Ti8AlGe2 (C2/m, No. 12)
functional: r2SCAN
electrons per atom (filled shells, Ge 4p): 3.3
band centre from the Fermi level (filled shells, Ge 4p): -3.19 eV

La5Ir3Ga2 (I213, No. 199)
functional: r2SCAN
electrons per atom (filled shells, La 5d): 2.2
band centre from the Fermi level (filled shells, La 5d): -2.36 eV
electrons per atom (filled shells, La 4f): 0.2
band centre from the Fermi level (filled shells, La 4f): -1.97 eV
electrons per atom (filled shells, Ir 5d): 7.9
band centre from the Fermi level (filled shells, Ir 5d): -2.81 eV